Computed values

DFT (r2SCAN) run on L12 YPd₃ (Pm3̄m, cubic) finished: cell volume (Z = 1) = 68.67 Å³, volume per atom = 17.17 Å³
GFN1-xTB (tight binding) run on ordered Al₀.₇₅In₀.₂₅P (P4̄3m, cubic) finished: cell volume V (8 atoms) = 181.2 Å³
DFT-PBEsol run on ordered In₀.₅Ga₀.₅Ag₃ (P4/mmm, tetragonal) finished: cell volume V (8 atoms) = 136.5 Å³
PET-OMat-S+D3(BJ) (machine-learned potential) run on Rb₂SeCl₄Br₂ (I4/mmm, tetragonal) finished: cell volume (Z = 2) = 535.3 Å³
rMS-RPBEl run on SrSi₆ (P4/mmm, tetragonal) finished: volume of the unit cell = 138.2 Å³, number of formula units Z = 1
DFT-PBEsol run on TiW₃C₂ (P6₃/mmc, hexagonal) finished: volume of the conventional unit cell (12 atoms) = 150.7 Å³, volume per atom = 12.56 Å³
SCAN run on fluorite-type PtIn₂ finished: volume of the unit cell (Z = 4) = 255.2 Å³
DFT (r2SCAN) run on Ca₇Ir₁₆VO₄₈ (P1, triclinic) finished: cell volume (Z = 1) = 896.4 Å³